Calculated properties

Hg4PbMg2Se7 (R3m, No. 160), at 2 GPa / SG4 / volume 28.2 Å³/atom
(110)-oriented ZnFeSc2C surface (P4/mmm, No. 123), top layer FeZnC, then 2 Sc / r²SCAN / work function 4.47 eV
Hf2ScB6 (P6/mmm, No. 191) / r²SCAN / density of states within about 0.2 eV of the Fermi level 0.144 states/eV per atom / shear modulus (Hill average) 246.0 GPa / Young's modulus (Hill average) 550.3 GPa / elastic constant C11 600.3 GPa / elastic constant C12 52.43 GPa / elastic constant C13 101.7 GPa
V2Rh3Ge (Cmmm) / r²SCAN / resistivity times mean free path along worst axis 38.8 ×10⁻¹⁶ Ω m² / spin polarisation of current -14 %
AuPaTh2As2 (P-3m1, No. 164), nonmagnetic calculation / r2SCAN+rVV10 / shear modulus 40 GPa / Young's modulus 107 GPa
Sr3Ba3AsP2Br3 (Cm, No. 8) / PBEsol+D3(BJ) / energy of mixing from BaSrPBr and BaSrAsBr in the R3m structure 0.587 meV/atom
CuSeF6 (P-1, No. 2) / r²SCAN / gap slope with pressure 64.4 meV/GPa / calculated gap slope with log volume -1.36 eV / calculated least direct gap slope with log volume -1.01 eV / log moment slope with log volume -0.21 / hydrostatic bulk modulus 21.1 GPa
NdKSiS4 (P21, No. 4) / r2SCAN and r2SCAN+rVV10 (remark: signs depend on the cell's orientation) / electrons' part of the Pockels coefficient (r22) -0.53 pm/V / electrons' part of the Pockels coefficient (r32) 0.42 pm/V / electrons' part of the Pockels coefficient (r12) 0.30 pm/V / electrons' part of the Pockels coefficient (r52) -0.10 pm/V / electrons' part of the Pockels coefficient (r43) 0.35 pm/V / electrons' part of the Pockels coefficient (r61) 0.32 pm/V